Compound  Symmetry  System  Theory  Remark  Result  measured
C17H14CoN2O4  P-1  -  r²SCAN+rVV10  -  mean Bader charge on nitrogen atoms -1.33 e; mean Bader charge on hydrogen atoms 0.07 e; mean Bader charge on cobalt atoms 1.35 e; mean Bader charge on carbon atoms 0.31 e; mean Bader charge on oxygen atoms -1.26 e  -
Ag1 Al1 Cu1  C2/m  -  r2SCAN  -  imaginary part of the dielectric constant due to interband transitions at 0.5 eV 46; imaginary part of the dielectric constant due to interband transitions at 0.75 eV 16; imaginary part of the dielectric constant due to interband transitions at 1 eV 14; imaginary part of the dielectric constant due to interband transitions at 1.25 eV 15; imaginary part of the dielectric constant due to interband transitions at 1.5 eV 15; imaginary part of the dielectric constant due to interband transitions at 2 eV 21  -
B2 Co3 Mg1  P6/mmm  -  r2SCAN  -  bulk modulus B0 217 GPa  -
Al1 Ca1 Mg1  Imma  -  r2SCAN  -  formation energy -0.2 eV per atom  -
Hg3Cd8WTe12  P1  (100) surface  r²SCAN+rVV10  -  surface energy 0.4 J/m2  -
magnesium aluminum oxide spinel  -  -  AM05  -  lattice parameter a 8.115 Å  a = 8.08 Å
Rh2Si on AlAs(110)  -  -  r²SCAN with HSE06 band edges  this method failed a lab check: a barrier's change between two contacts on one III–V crystal; this method failed a lab check: a barrier's change between two nitrides or other such compounds on Si or Ge  n-type SBH 0.75 eV; p-type SBH 1.25 eV  -
Hf1 La3 P4  Cmmm  -  r2SCAN  -  formation energy -1.7 eV per atom  -